DFT results

Formula; Symmetry; Theory; Harmonic vibrational heat capacity at T = 298 K using a machine-learning force field (MLFF) [J/(mol K)]
orthorhombic KRb2CsS4; Pmm2, No. 25; a learned potential, harmonic, at constant volume, on a structure that the potential relaxed and DFT didn't; 189.6
tetragonal CsOH·2H2O; P4mm, No. 99; a learned potential, harmonic, at constant volume, on a structure that the potential relaxed and DFT didn't; 118.8
rhombohedral CoNaF3; R3, No. 146; a learned potential, harmonic, at constant volume, on a structure that the potential relaxed and DFT didn't; 109.5
YCo3Zn2; P6/mmm; PET-OMat, harmonic, at constant volume, on a structure that the potential relaxed and DFT didn't; 141.0